Computed values

Compound & Space group & experimental value & Theory & Isochoric molar heat capacity at 50 K [J/(mol K)] & Isochoric molar heat capacity at 100 K [J/(mol K)] & Isochoric molar heat capacity at 200 K [J/(mol K)] & Isochoric molar heat capacity at 298 K [J/(mol K)] & Isochoric molar heat capacity at 600 K [J/(mol K)] & Isochoric molar heat capacity at 1000 K [J/(mol K)] \\
\hline
BaZnMnSe₃ & Cmcm, no. 63 & - & r2SCAN+rVV10 & 66.6 & 114.6 & 139.2 & 144.6 & 148.2 & 149.4 \\
LiHC₂O₂ & P1̄, no. 2 & - & DFT-r2SCAN & 11.4 & 30.6 & 58.2 & 76.8 & 110.4 & 129.0 \\
KLiSe & P4/nmm & - & DFT-r2SCAN & 24.3 & 46.5 & 63.9 & 69.3 & 73.5 & 74.4 \\
CaMg₂VF₈ & Cmmm, no. 65 & - & r2SCAN+U & 35 & 107 & 206 & 250 & 286 & 294 \\
LaAuO₂ & Immm, no. 71 & - & DFT-r2SCAN & 27.2 & 49.6 & 74.0 & 85.2 & 95.6 & 98.0 \\
beta-MnS & F-43m & MnS (α, Fm-3m): heat capacity 11.94 cal/(mol K) (298.15 K, calorimetry) & DFT-r2SCAN & 13.0 & 26.4 & 40.6 & 45.2 & 48.6 & 49.4 \\
CaPtGa2 & Cmcm & - & DFT-r2SCAN & 36.4 & 71.6 & 91.2 & 95.6 & 98.8 & 99.2 \\
BiIn2S4 & P4/nnc & - & r2SCAN+rVV10 & 58.8 & 104.3 & 147.7 & 161.0 & 170.8 & 173.6 \\